Q: What does r2SCAN+rVV10 give for YB6(110) [Pm-3m] on InGaAs2(112) [P-4m2] [zincblende (110)]?
A: The minimum distance across the interface d_min is 2.32 Å and the interface dipole barrier is -1.19 eV.

Task: estimate the r2SCAN+rVV10 result for VN(100) [Fm-3m] on BaZnF4(010) [Cmc2_1].
Answer: minimum distance across the interface d_min 2.21 Å and interface dipole barrier 0.89 eV